Crystal, Space group, System, Method, Remark, Result, experiment
cubic discandium carbide, "Fd-3m, No. 227", -, r2SCAN meta-GGA, -, elastic constant C11 139 GPa; elastic constant C12 64.1 GPa; elastic constant C44 74.3 GPa, -
orthorhombic copper(I) telluride, "Cmcm, No. 63", +2% isotropic strain within the (010) plane, HSE06+D3(BJ), -, theoretical band gap 0.00 eV, "unstrained Cu2Te (hexagonal): band gap 1.1 eV (300 K, direct, uncertain)"
orthorhombic Y3ZnS2, "Immm, No. 71", -, r2SCAN meta-GGA, -, D(EF) 0.43 per eV per atom, -
rhombohedral Cu2VCl6, "R3, No. 146", -, rev-vdW-DF2, -, magnetic moment 0.11 μB/atom, -
ordered inverse spinel magnesium gallate, "P4_122, No. 91", "Cl-on-O substitution, 8d site (0.01, 0.26, 0.75), growth conditions most favorable to the defect", r2SCAN with HSE06 band edges, further charges may be stable, defect formation energy at the valence band maximum (q = +1) -1.35 eV, -
tetragonal Ag2CdSiO4, "I-4, No. 82", -, r2SCAN meta-GGA, -, elastic constant C16 1.2 GPa, -
trigonal BiPtSbO6, "P-31c, No. 163", electron carriers, r2SCAN with spin–orbit coupling, -, thermoelectric power at room temperature and a carrier density of 1e+18 cm⁻³ -623 μV/K; thermoelectric power at room temperature and a carrier density of 1e+19 cm⁻³ -426 μV/K; thermoelectric power at room temperature and a carrier density of 1e+20 cm⁻³ -236 μV/K; thermoelectric power at room temperature and a carrier density of 1e+21 cm⁻³ -83 μV/K, -
monoclinic Ca2MnGeO6, "P2_1/c, No. 14", -, r2SCAN+U, -, 1D u_rms(Ca) at 298 K 0.075 Å; 1D u_rms(Mn) at 298 K 0.051 Å; 1D u_rms(Ge) at 298 K 0.052 Å; 1D u_rms(O) at 298 K 0.074 Å, -
triclinic Li2ScTlS2Se2, "P1, No. 1", -0.75% uniaxial strain parallel to [010], HSE06 hybrid DFT, -, theoretical band gap 2.53 eV, -
monoclinic Ti2ZrMoS8, "C2/m, No. 12", -, rVV10, -, average volume per atom 20.2 Å^3/atom, -
Zr3Fe2Si3, Cmcm, -, r2SCAN meta-GGA, -, surface energy γ of the lowest-energy face in its most stable termination 1.81 J/m2, -
hexagonal Zr3Pd2ZnAl3, "P-62m, No. 189", -, r2SCAN meta-GGA, -, ⟨V_Bader⟩(Zr) 14.9 Å3; ⟨V_Bader⟩(Pd) 24.9 Å3; ⟨V_Bader⟩(Zn) 21.8 Å3; ⟨V_Bader⟩(Al) 14.1 Å3, -
Pb4ZrTi3O12, I4mm, "neutral O vacancy, site 8d at 0.25 0 0.82, O-rich", r2SCAN meta-GGA, -, energy of formation 5.13 eV, -
In0.6875Al0.3125As0.8125P0.1875/In0.6875Ga0.3125As on InP(001), -, -, HSE06 with spin–orbit coupling, -, conduction-band edge of In0.6875Ga0.3125As above that of In0.6875Al0.3125As0.8125P0.1875 -0.456 eV; valence-band edge of In0.6875Al0.3125As0.8125P0.1875 above that of In0.6875Ga0.3125As -0.239 eV; theoretical bandgap of In0.6875Al0.3125As0.8125P0.1875 1.17 eV; theoretical bandgap of In0.6875Ga0.3125As 0.477 eV, -
amorphous Ge23Sb22Se55, -, -, r2SCAN with HSE06's shift, "a learned potential made the glass; this method failed a lab check: Tauc gap, between like materials", theoretical Eg (Tauc) 1.087 eV, -
alpha-lithium hexafluoroaluminate, -, "O-on-F substitution, 4a site at (0.01, 0.41, 0.66)", r2SCAN with HSE06 band edges, -, number of unpaired electrons in the +1 charge state 2; number of unpaired electrons in the 0 charge state 1; number of unpaired electrons in the -1 charge state 0.00, -